First-principles data

1. D1a MoNi4: PET-OMat-S (machine-learned potential) cell volume (Z = 2) 116.2 Å³, volume per atom 11.62 Å³
2. SrCaAu2Zn [Imm2]: HSE06 unit cell volume (Z = 2) 251.7 Å³, volume per atom 25.17 Å³
3. orthorhombic Ga2AsSb [Pmc2_1]: PET-OMat-S (machine-learned potential) volume of the conventional unit cell 214.7 Å³, number of formula units Z 2, volume per atom 26.83 Å³
4. orthorhombic Al4TeSeS2 [Fmm2]: PBEsol volume of the unit cell 722.2 Å³, number of formula units Z 4
5. cubic CsKAgInBr6 [F-43m]: LDA cell volume (40 atoms) 1239 Å³
6. tetragonal Fe3Ni4Al [I4/mmm]: r2SCAN unit cell volume (16 atoms) 182.2 Å³
7. hexagonal CaAgAs [P6_3/mmc]: CHGNet 0.3.0 (machine-learned potential) unit-cell volume (6 atoms) 136.6 Å³
8. tetragonal Pb2RuTaO6 [P4/mmm]: PBE cell volume V (10 atoms) 132.2 Å³
9. Ga4SeS3 [P3m1]: PBE+D3(BJ) volume of the unit cell 177.6 Å³, number of atoms in the cell 8, volume per atom 22.20 Å³
10. chalcopyrite copper aluminium diselenide: MS2 unit-cell volume (16 atoms) 342.4 Å³, volume per atom 21.40 Å³
11. orthorhombic Sc3Mg2Cu2 [Cmmm]: r2SCAN volume of the unit cell 279.6 Å³, number of atoms in the cell 14
12. orthorhombic PdAg2ZnAl4 [Amm2]: PBEsol unit cell volume 250.4 Å³, number of formula units Z 2, volume per atom 15.65 Å³
13. orthorhombic Li2B3O4N [Cmc2_1]: r2SCAN unit-cell volume (Z = 4) 267.6 Å³, volume per atom 6.690 Å³
14. Cu2Se [Pn-3m]: r²SCAN0 unit-cell volume 140.8 Å³, number of atoms in the cell 6
15. tetragonal AuPb2 [I4/mcm]: SevenNet-l3i5 (machine-learned potential) cell volume (Z = 4) 324.2 Å³
16. monoclinic Sr2CoO4 [C2/m]: r²SCAN+U unit-cell volume (Z = 4) 416.6 Å³, volume per atom 14.88 Å³
17. LiCaSb [P-62m]: r2SCAN unit-cell volume 226.1 Å³, number of formula units Z 3
18. monoclinic Ag2CuAl9 [C2/m]: PBEsol volume of the unit cell 381.6 Å³, number of atoms in the cell 24
19. rhombohedral Pb2In3GaO8 [R-3m]: MACE-MPA-0+D3(BJ) (machine-learned potential) volume of the unit cell (hexagonal axes) 617.5 Å³, number of formula units Z 3, volume per atom 14.70 Å³
20. monoclinic SnGe3O8 [C2/m]: PBEsol cell volume 250.3 Å³, number of formula units Z 2
21. monoclinic SrO2 (strontium peroxide) [C2/c]: LDA volume of the unit cell (Z = 4) 169.2 Å³
22. rhombohedral neodymium oxyfluoride [R-3m]: PBEsol cell volume (hexagonal axes, Z = 6) 258.0 Å³
23. trigonal LiYbAg2Sb2 [P-3m1]: HSE06 unit-cell volume (Z = 1) 136.4 Å³
24. trigonal CsZnCrCl6 [P312]: r²SCAN+U+rVV10 conventional cell volume (Z = 1) 261.2 Å³
25. Mg6Si2NF [Fm-3m]: PBEsol unit cell volume (Z = 4) 621.3 Å³
26. monoclinic NiGe3Se2Te2 [Cm]: PBEsol cell volume 337.9 Å³, number of formula units Z 2
27. tetragonal Mo6PtAl [P-4m2]: EAM (force field) cell volume V (16 atoms) 259.7 Å³
28. orthorhombic Sn (tin) [Cmce]: SevenNet-0 (machine-learned potential) unit cell volume (16 atoms) 452.0 Å³
29. orthorhombic MgCd3Se2Te2 [Amm2]: LDA volume of the conventional unit cell (16 atoms) 470.4 Å³
30. orthorhombic Cu2CdPbS2Se2 [Fmm2]: r2SCAN unit-cell volume 757.9 Å³, number of formula units Z 4, volume per atom 23.69 Å³
31. VZnCd2Ga3 [C2/m]: PET-MAD-S 1.6 (machine-learned potential) unit cell volume 249.3 Å³, number of formula units Z 2
32. Sc2Hf2C2NCl2 [P-3m1]: r2SCAN volume of the unit cell (9 atoms) 138.4 Å³